Computed values

Crystal; Symmetry; Functional; Energy above hull [meV/atom]; Cohesive energy [eV/atom]; States at Fermi level [per eV per atom]; Unenhanced Sommerfeld coefficient [mJ/(mol K²)]; Density [g/cm³]; Formation energy with spin-orbit coupling [eV/atom]
Y8CuTe4Se3; #166; r²SCAN+rVV10; 15; 5.17; 0.55; 20.6; 5.98; -1.600